Simulation summary

[r2SCAN+rVV10] NbCl3 (space group Amm2) (remark: the magnetic order is undecided): total magnetic moment per formula unit = 0.00 μB
[PBE+U] Co2Bi2Cr2O9 (space group P21/c, #14): total magnetic moment per formula unit = 0.00 μB
[DFT (PBEsol)] CrRhNi2 (space group F222, #22) (remark: doubtful: it relaxed to a cell whose proportions differ from the given one's by over 8%): total magnetic moment per formula unit = 0.00 μB
[hybrid DFT (HSE06)] MnNi2Al3 (space group P4/mmm, #123): total magnetic moment per formula unit = 3.19 μB
[DFT (r2SCAN)] Sc2OsRh (space group Fm-3m, #225): total magnetic moment per formula unit = 0.00 μB
[DFT (r2SCAN)] Mn2RhSe4 (space group C2/m, #12): total magnetic moment per formula unit = 0.00 μB
[DFT (PBEsol)] Ba4Zn2SiSb3 (space group Cm, #8): total magnetic moment per formula unit = 0.00 μB
[r2SCAN+rVV10] (C6H2O2Cl2)(Cl2) (space group P-1, #2): total magnetic moment per formula unit = 0.00 μB